We ran r2SCAN on monoclinic Ca₂ZnSi (P2₁/m) and found that its modulus of rigidity is 33.1 GPa, its Young's modulus of elasticity is 79.6 GPa, its lateral contraction ratio ν is 0.20, its calculated density is 2.92 g/cm3, its modulus of hydrostatic compression is 43.6 GPa and its universal anisotropy is 0.60.

When monoclinic RbZnPO₄ (P2₁) is calculated with r2SCAN, the modulus of rigidity is 20.2 GPa, the Young's modulus of elasticity is 52.1 GPa, the lateral contraction ratio ν is 0.29, the calculated density is 3.81 g/cm3, the modulus of hydrostatic compression is 39.8 GPa and the universal anisotropy is 0.78.